At the r2SCAN level, Fr2Li3I5 (space group C2/m) shows a volume of the conventional unit cell (Z = 2) of 813.8 Å³.
At the PBE level, CdO (space group F-43m) shows a volume of the conventional unit cell (Z = 4) of 136.9 Å³.